First-principles data

Q: What does PET-OMAD-S (machine-learned potential) give for Zn2Pb2SSe3 in R3m?
A: The cell volume per atom is 27.6 Å³ per atom.

Q: What does r2SCAN+rVV10 give for Mg3WP4 in P-1?
A: The cell volume per atom is 18.0 Å³ per atom.

Q: What does r2SCAN give for Al5Ca2F19 in P21/m?
A: The cell volume per atom is 11.2 Å³ per atom.

Q: What does r2SCAN give for pyrochlore V2Y2O7 (at 3 GPa)?
A: The cell volume per atom is 11.2 Å³ per atom.